{"formula": "BaRh3Sn2", "sg": "P6/mmm", "xc": "PBEsol+DMFT", "electronic heat capacity coefficient γ [mJ/(mol K²)]": 5.514}
{"formula": "Ti₃ZnO", "sg": "P6₃/mmc", "xc": "PBEsol+DMFT", "electronic heat capacity coefficient γ [mJ/(mol K²)]": 14.305}
{"formula": "YPtPdIn", "sg": "F4̄3m", "xc": "PBEsol+DMFT", "electronic heat capacity coefficient γ [mJ/(mol K²)]": 4.528}
{"formula": "Nb4In3", "sg": "I4/mmm", "case": "on the lattice of Nb4Al3", "xc": "PBEsol+DMFT", "electronic heat capacity coefficient γ [mJ/(mol K²)]": 14.098}
{"formula": "(001)-oriented Ni₃Cu₄ surface", "sg": "C2/m", "case": "10.4 Å thick layer", "xc": "PBEsol+DMFT", "electronic heat capacity coefficient γ [mJ/(mol K²)]": 48.440}
{"formula": "WMo", "sg": "Cmmm", "xc": "PBEsol+DMFT", "electronic heat capacity coefficient γ [mJ/(mol K²)]": 2.498}
{"formula": "YRu₂CP", "sg": "Cmcm", "xc": "PBEsol+DMFT", "electronic heat capacity coefficient γ [mJ/(mol K²)]": 4.115}
{"formula": "ZrTi₂PdNi₃P₄", "sg": "Pm", "xc": "PBEsol+DMFT", "electronic heat capacity coefficient γ [mJ/(mol K²)]": 7.62}
{"formula": "WCrB2", "sg": "I41md", "case": "(100) surface, 4.5 Å film", "xc": "PBEsol+DMFT", "electronic heat capacity coefficient γ [mJ/(mol K²)]": 17.460}
{"formula": "CoAuCuSn₃", "sg": "P3̄m1", "xc": "PBEsol+DMFT", "electronic heat capacity coefficient γ [mJ/(mol K²)]": 7.896}
{"formula": "Nb₂WTiO₈", "sg": "Cmmm", "xc": "PBEsol+DMFT", "electronic heat capacity coefficient γ [mJ/(mol K²)]": 17.32}
{"formula": "MoPt₄", "sg": "I4/m", "xc": "PBEsol+DMFT", "electronic heat capacity coefficient γ [mJ/(mol K²)]": 10.250}